| Crystal | Symmetry | Case | Theory | Remark | Result | observed |
|---|---|---|---|---|---|---|
| Fr2IBr5 | R-3m, rhombohedral | - | r2SCAN+rVV10 | - | volume 38.4 Å³/atom | - |
| α-GeTe | - | (11-20) in-plane biaxial strain of +3%, no out-of-plane cell relaxation | CHGNet 0.3.0 (machine-learned potential) | - | lowest optical phonon at the zone centre (negative if imaginary) 72.71 cm⁻¹ | - |
| CrF2 (chromium fluoride) | P-1, triclinic | - | r2SCAN | - | magnetic moment 0.00 μB/atom | - |
| ScInN2 (scandium indium nitride) | P-4m2, tetragonal | biaxial ε_∥ = -0.5%, (001) plane | PET-MAD-S 1.6 (machine-learned potential) | - | volume 15.1 Å³/atom | - |
| D022 VAl3 | I4/mmm, tetragonal | under 3 GPa | r2SCAN | doubtful | density of states within about 0.2 eV of the Fermi level 0.153 states/eV per atom | - |
| Ga2SbP | P-4m2, tetragonal | - | PBEsol | - | volume 24.1 Å³/atom | - |
| intermetallic Sc3Sn2 | Pnma, orthorhombic | - | r2SCAN | - | volume 24.9 Å³/atom | - |
| ThCo2B2 (thorium cobalt boride) | I4/mmm, tetragonal | - | PBEsol | - | volume 12.3 Å³/atom | - |
| Si3P2 | C2/m, monoclinic | - | r2SCAN | - | density 2.10 g/cm³; cohesive energy 4.23 eV/atom | - |
| intermetallic PtAl | R-3m, rhombohedral | - | r2SCAN | - | density of states within about 0.2 eV of the Fermi level 0.248 states/eV per atom; mean Fermi velocity 10.49 10⁵ m/s; Drude plasma energy (mean over directions) 7.257 eV; Drude plasma energy (in the basal plane) 6.198 eV; Drude plasma energy (along c) 9.008 eV; resistivity times mean free path, ρλ (mean over directions) 10.63 10⁻¹⁶ Ω m² | - |
| Hf2IrGe (hafnium iridium germanide) | Pmc21, orthorhombic | - | r2SCAN | - | density 13.97 g/cm³; energy above competing phases 12 meV/atom; cohesive energy 6.82 eV/atom; states at Fermi level 0.38 per eV per atom | - |
| Nb2O5 | Pmmn | no spin | r2SCAN+rVV10 | - | formation energy -2.90 eV/atom | Nb2O5 (phase not stated): formation enthalpy = -2.815 eV/atom (298 K) |